Fr2PuCl6 (P-3m1) by r2SCAN+U => unsigned on-site spin magnetic moment (Pu, w/ SOC) 3.67 Bohr magnetons, total m_s (with SOC) 3.84 μB per formula unit
C8H16N2O8S2 (P21/c) by r2SCAN+rVV10 => S quadrupolar coupling constant C_Q (absolute value) 7.78 MHz, highest ν_NQR(S) 3.91 MHz
orthorhombic MnVO4 (Cmcm, no. 63), temperature: 300 by hybrid DFT (HSE06) (remark: without scattering by spins) => largest eigenvalue of the κ_l tensor at room temperature (HSE06 + BTE) 10.64 W/m-K, mean lattice contribution to the thermal conductivity at room temperature with all elements monoisotopic (Boltzmann equation, HSE06) 9.00 W/m-K, BTE-calculated a-axis lattice thermal conductivity κ_L at room temperature at the HSE06 level 9.93 W/m-K, HSE06 phonon thermal conductivity in the b direction at room temperature from Boltzmann transport theory 6.39 W/m-K, BTE-predicted c-direction phonon thermal conductivity κ_ph at room temperature in HSE06 10.64 W/m-K
hexagonal YAl(BO3)2 (P6_3/m, no. 176) by DFT (r2SCAN) => V/N 9.8 Å³/atom
hexagonal Hf3Ni2RhGa3 (P-62m, no. 189) by DFT (r2SCAN) => Hf 5d PDOS at E_F (states/eV/Hf atom) 0.49, Ni 3d PDOS at E_F (states/eV/Ni atom) 0.28, Rh 4d PDOS at E_F (states/eV/Rh atom) 0.40, Ga 4s PDOS at E_F (states/eV/Ga atom) 0.011, Ga 4p PDOS at E_F (states/eV/Ga atom) 0.23
rhombohedral Na3In3SnS8 (R-3m, no. 166) by r2SCAN shifted to the HSE06 gap => calculated offset of the absorption onset above the band gap 0.74 eV, photon energy at which the direct absorption coefficient reaches 10 μm⁻¹ 4.02 eV, α at 589 nm (direct transitions only) 0.00 per μm, limiting efficiency of a 0.5-micrometre-thick solar cell based on the direct absorption spectrum 3.3 %
orthorhombic Ba4Ti3O10 (Fmm2, no. 42), small hole polaron by DFT (r2SCAN) => energy gain upon self-trapping 0.42 eV, trap level above the valence band edge 1.23 eV, distortion energy E_dist 0.81 eV
Ba2LuUO6 (Fm-3m) by r2SCAN+U => E above hull 16 meV per atom, density 7.98 g/cc
trigonal As2Te (P-3m1, no. 164) by hybrid DFT (HSE06) => calculated band gap with SOC 0.00 eV
tetragonal AgCu2NbSe4 (P-42m, no. 111) by r2SCAN+rVV10 and r2SCAN => single-crystal elastic constant C11 78.6 GPa, single-crystal elastic constant C12 17.3 GPa, single-crystal elastic constant C13 14.4 GPa, single-crystal elastic constant C33 67.9 GPa, single-crystal elastic constant C44 11.4 GPa, single-crystal elastic constant C66 20.6 GPa
Pt2RhSb (Cmmm) by DFT (r2SCAN) => Pt 5d PDOS at E_F (states/eV/Pt atom) 0.25, Rh 4d PDOS at E_F (states/eV/Rh atom) 0.53, Sb 5s PDOS at E_F (states/eV/Sb atom) 0.034, Sb 5p PDOS at E_F (states/eV/Sb atom) 0.087
orthorhombic Ba2CdNpS5 (Cmc2_1, no. 36) by r2SCAN+rVV10 => calculated lowest direct bandgap 1.09 eV, calculated band gap with SOC 0.99 eV